Computed values

## orthorhombic CdHg₂Zn₂Te₅ in Imm2
r2SCAN results
volume of the conventional unit cell: 651.4 Å³
number of formula units Z: 2
volume per atom: 32.57 Å³

## cubic NbNi₇ in Fm3̄m
PBEsol results
unit cell volume: 357.2 Å³
number of atoms in the cell: 32

## cubic CuIn₅Se₈ in F4̄3m
r2SCAN+rVV10 results
unit cell volume (Z = 4): 1409 Å³

## AuRhGeSe4 in Imma
MACE-MPA-0 (machine-learned potential) results
unit cell volume (Z = 4): 623.2 Å³

## Zr6MoWN12 in Cm
PET-MAD-S 1.6 (machine-learned potential) results
cell volume: 495.5 Å³
number of formula units Z: 2

## CuSn3O4 in P4mm
rev-vdW-DF2 results
cell volume: 134.0 Å³
number of formula units Z: 1

## trigonal Ti₂VS₂Se₄ in P3m1
PBE+D3(BJ) results
unit cell volume: 172.0 Å³
number of atoms in the cell: 9

## delafossite CuNbN₂
r2SCANh results
conventional cell volume (hexagonal axes, Z = 3): 148.0 Å³

## Al5InP6 in Cm
GFN1-xTB (tight binding) results
unit-cell volume (24 atoms): 534.9 Å³

## hexagonal GaBNP in P6̄m2
r2SCAN+D3(BJ) results
cell volume (Z = 1): 63.09 Å³

## monoclinic Fe₂GaN in P2₁
PET-OMat-S (machine-learned potential) results
cell volume V (8 atoms): 88.25 Å³
volume per atom: 11.03 Å³

## CaIrNi in Imma
PBEsol results
volume of the conventional unit cell (12 atoms): 193.0 Å³
volume per atom: 16.09 Å³

## rhombohedral NaSbSe₂ in R3̄m
r2SCAN results
volume of the conventional unit cell (hexagonal axes, Z = 3): 310.1 Å³

## monoclinic BeSiCO in Pm
PBEsol results
volume of the unit cell (Z = 2): 73.24 Å³
volume per atom: 9.155 Å³

## TiTlB in Cmcm
r2SCAN results
conventional cell volume: 194.5 Å³
number of atoms in the cell: 12

## tetragonal TiCoNiCu in P4mm
PET-OMat-S (machine-learned potential) results
cell volume V: 48.71 Å³
number of formula units Z: 1

## tetragonal Mn₂Rh₅AlB₂ in P4/mbm
r2SCAN results
volume of the conventional unit cell: 248.4 Å³
number of formula units Z: 2

## tetragonal AgCuBi in I4/mmm
PET-MAD-S 1.6 (machine-learned potential) results
unit cell volume (Z = 4): 241.8 Å³
volume per atom: 20.15 Å³

## monoclinic CaLa₂Ni₂ in P2/m
OFR2 results
unit-cell volume (5 atoms): 129.3 Å³

## KBiSTe in Cm
HSE06 results
unit-cell volume: 1075 Å³
number of atoms in the cell: 32

## trigonal SnZnO₂ in P3m1
PBEsol results
volume of the unit cell (Z = 1): 60.53 Å³

## cubic VRu₃ in Pm3̄m
PET-OMat-S (machine-learned potential) results
cell volume V: 54.87 Å³
number of atoms in the cell: 4

## CsCl-type rhodium aluminide
PET-OMat-S (machine-learned potential) results
unit cell volume: 27.01 Å³
number of formula units Z: 1
volume per atom: 13.51 Å³

## YScAsTe in R3m
r2SCAN results
unit-cell volume (hexagonal axes): 299.6 Å³
number of formula units Z: 3